Computed values

| formula | space group | functional | total spin moment [μB per formula unit] |
|---|---|---|---|
| NiF3 | Imma | r2SCAN+U | 1.0 |